Calculations on LaSi2 (#139) with DFT (PBEsol) yield a unit-cell volume of 147.0 Å³ and a number of atoms in the cell of 6.
Calculations on cubic BaSnO3 (Pm-3m) with r2SCAN meta-GGA yield a unit-cell volume (5 atoms) of 70.73 Å³ and a volume per atom of 14.15 Å³.
Calculations on La2PbSi2 (#65) with r2SCAN meta-GGA yield a unit-cell volume of 262.3 Å³ and a number of atoms in the cell of 10.
With r2SCAN+rVV10, we obtain for half-Heusler NbFeSb a unit-cell volume of 206.6 Å³ and a number of atoms in the cell of 12.
With DFT (PBEsol), we obtain for SrCa3Pd (Pm-3m) a unit-cell volume (5 atoms) of 182.4 Å³.
With SG4, we obtain for Al3N2As (#119) a unit-cell volume (12 atoms) of 163.0 Å³.
With r2SCAN+D4, we obtain for AsP (#156) a unit-cell volume of 47.16 Å³ and a number of atoms in the cell of 2.
Calculations on Y2Cu2Hg (#65) with r2SCAN meta-GGA yield a unit-cell volume (Z = 2) of 208.8 Å³.